First-principles data

1. Nb3Mo(PO4)6 (R3): r²SCAN+U Curie transition temperature 0.48 K, magnetic transition temperature from mean-field theory (MFT) 0.64 K, paramagnetic Curie temperature θ<sub>p</sub> 0.64 K, width of the magnon spectrum 0.15 meV
2. AgMn2Cl6 (P-31m): r2SCAN Curie transition temperature 185 K, magnetic transition temperature from mean-field theory (MFT) 206 K, paramagnetic Curie temperature θ<sub>p</sub> 206 K
3. tetragonal Ag<sub>2</sub>FeF<sub>6</sub> (P4<sub>2</sub>/mnm, #136): r2SCAN Curie transition temperature 216 K, magnetic transition temperature from mean-field theory (MFT) 286 K, paramagnetic Curie temperature θ<sub>p</sub> 286 K, width of the magnon spectrum 52 meV
4. trigonal LiBaHgF<sub>6</sub> (P312, #149): r2SCAN Curie transition temperature 58 K, magnetic transition temperature from mean-field theory (MFT) 84 K, paramagnetic Curie temperature θ<sub>p</sub> 84 K, width of the magnon spectrum 66 meV
5. cubic MgRh<sub>2</sub>Bi (Fm-3m, #225): r2SCAN Curie transition temperature 240 K, magnetic transition temperature from mean-field theory (MFT) 329 K, paramagnetic Curie temperature θ<sub>p</sub> 329 K, width of the magnon spectrum 712 meV
6. La3FeO6 (Cmc21): r²SCAN+U Curie transition temperature 9.7 K, magnetic transition temperature from mean-field theory (MFT) 15 K, paramagnetic Curie temperature θ<sub>p</sub> 15 K, width of the magnon spectrum 2.8 meV, stiffness constant D in the magnon dispersion E = Dq² 6.3 meV Å², exchange stiffness constant 0.08 pJ/m
7. orthorhombic Sc<sub>6</sub>Co<sub>5</sub>Cu (Immm, #71): r2SCAN Curie transition temperature 541 K, magnetic transition temperature from mean-field theory (MFT) 688 K, paramagnetic Curie temperature θ<sub>p</sub> 679 K
8. cubic TiNi<sub>4</sub>Pt (F-43m, #216): r2SCAN Curie transition temperature 109 K, magnetic transition temperature from mean-field theory (MFT) 178 K, paramagnetic Curie temperature θ<sub>p</sub> 178 K, width of the magnon spectrum 465 meV
9. orthorhombic Hf<sub>2</sub>Co<sub>2</sub>Ga (Immm, #71): r2SCAN Curie transition temperature 205 K, magnetic transition temperature from mean-field theory (MFT) 478 K, paramagnetic Curie temperature θ<sub>p</sub> 478 K, width of the magnon spectrum 618 meV
10. Ni3VSe3S (R3m): r2SCAN Curie transition temperature 231 K, magnetic transition temperature from mean-field theory (MFT) 421 K, paramagnetic Curie temperature θ<sub>p</sub> 421 K, width of the magnon spectrum 420 meV
11. orthorhombic Bi<sub>2</sub>CuIrO<sub>8</sub> (Cmmm, #65): r2SCAN Curie transition temperature 109 K, magnetic transition temperature from mean-field theory (MFT) 136 K, paramagnetic Curie temperature θ<sub>p</sub> 56 K, width of the magnon spectrum 188 meV
12. tetragonal NiRh<sub>2</sub>Pd (P4/mmm, #123): r2SCAN Curie transition temperature 825 K, magnetic transition temperature from mean-field theory (MFT) 1180 K, paramagnetic Curie temperature θ<sub>p</sub> 1170 K, width of the magnon spectrum 1100 meV